Simulation summary

MACE-MPA-0 (machine-learned potential) gives Hf₂Ti₂As (P3̄m1, trigonal) a volume of the unit cell of 98.34 Å³ and a number of formula units Z of 1.
r2SCAN+rVV10 predicts that BiInTe₃ (R3m, rhombohedral) has a volume of the unit cell (hexagonal axes) of 542.2 Å³, a number of formula units Z of 3 and a volume per atom of 36.15 Å³.
PBEsol gives KLuS₂ (R3̄m, rhombohedral) a volume of the unit cell (hexagonal axes) of 287.3 Å³ and a number of atoms in the cell of 12.
PBE+D3(BJ) predicts that CuCl (Pm3̄m, cubic) has a volume of the unit cell of 31.15 Å³, a number of formula units Z of 1 and a volume per atom of 15.57 Å³.
PBEsol gives KRbSe (F4̄3m, cubic) a volume of the unit cell (Z = 4) of 470.7 Å³ and a volume per atom of 39.22 Å³.
SOGGA11 gives V₄AuCuC₂ (P6̄m2, hexagonal) a volume of the unit cell of 99.61 Å³ and a number of atoms in the cell of 8.
r²SCAN predicts that SrLi6F8 (R-3) has a volume of the unit cell (hexagonal axes) of 473.2 Å³ and a number of atoms in the cell of 45.
SOGGA predicts that PtIn₄ (Pm3̄m, cubic) has a volume of the unit cell (Z = 1) of 134.3 Å³.
r²SCAN predicts that Ni₆RhZn₂ (C2/m, monoclinic) has a volume of the unit cell of 205.4 Å³ and a number of formula units Z of 2.
LDA gives Mg₂CdZnS₄ (I4̄2m, tetragonal) a volume of the unit cell of 350.1 Å³ and a number of formula units Z of 2.
PET-OMat-S (machine-learned potential) gives VCo₃N (Pm3̄m, cubic) a volume of the unit cell of 53.14 Å³ and a number of atoms in the cell of 5.
HSE06 predicts that Ni₃Pd (I4/mmm, tetragonal) has a volume of the unit cell (Z = 2) of 98.99 Å³.
HISS predicts that TiPt₂Cu (I4/mmm, tetragonal) has a volume of the unit cell (8 atoms) of 112.5 Å³.
PET-MAD-S 1.6 (machine-learned potential) gives YSc₂In₂N₅ (R3̄m, rhombohedral) a volume of the unit cell (hexagonal axes, 30 atoms) of 372.9 Å³.
MS-B86bl gives Zn2SnSiP4 (I-4) a volume of the unit cell of 336.4 Å³ and a number of formula units Z of 2.
GAM predicts that zinc-blende ZnSe (F-43m) has a volume of the unit cell of 198.8 Å³ and a number of atoms in the cell of 8.
PET-OMat-S (machine-learned potential) gives Mg2PbCu2In2 (C2/m) a volume of the unit cell (28 atoms) of 598.9 Å³ and a volume per atom of 21.39 Å³.
SG4 gives Cu₂CdPbS₂Se₂ (C2, monoclinic) a volume of the unit cell (Z = 2) of 369.4 Å³.
PBEsol gives InAlPSb (P3m1, trigonal) a volume of the unit cell (4 atoms) of 108.9 Å³.
r2SCAN+rVV10 gives wurtzite CdSe a volume of the unit cell of 113.7 Å³ and a number of formula units Z of 2.
optB88-vdW gives Al₆Sb₅Bi (P4̄m2, tetragonal) a volume of the unit cell of 369.7 Å³ and a number of formula units Z of 1.
PBEsol gives NbVC (P3m1, trigonal) a volume of the unit cell (Z = 1) of 36.74 Å³.
r²SCAN predicts that ordered KSe₀.₅S₀.₅ (P6₃mc, hexagonal) has a volume of the unit cell (8 atoms) of 256.6 Å³ and a volume per atom of 32.07 Å³.
PBEsol gives BaGa₂O₄ (P6₃22, hexagonal) a volume of the unit cell of 220.3 Å³ and a number of atoms in the cell of 14.
r²SCAN predicts that Sn₃STe₂ (I4/mmm, tetragonal) has a volume of the unit cell of 358.2 Å³ and a number of atoms in the cell of 12.
r2SCAN+rVV10 gives AgIn4AlSe8 (P2) a volume of the unit cell (14 atoms) of 384.7 Å³.
MACE-MPA-0 (machine-learned potential) gives Sc₂Rh₄ZnGa (P4/mmm, tetragonal) a volume of the unit cell (8 atoms) of 121.3 Å³.
PET-OMAD-S (machine-learned potential) gives ordered In₀.₇₅Ga₀.₂₅ (Pm3̄m, cubic) a volume of the unit cell of 95.20 Å³ and a number of atoms in the cell of 4.
r²SCAN gives Ac(OH)₂Cl (P2₁/m, monoclinic) a volume of the unit cell (Z = 2) of 175.6 Å³.
MACE-MPA-0 (machine-learned potential) gives K₂InCl₃ (Immm, orthorhombic) a volume of the unit cell (12 atoms) of 404.3 Å³.
r2SCAN+U gives Ba3Fe2O6 (I4/mmm) a volume of the unit cell (Z = 2) of 344.1 Å³.
PBE predicts that LiFeH4 (Cmmm) has a volume of the unit cell (12 atoms) of 91.87 Å³.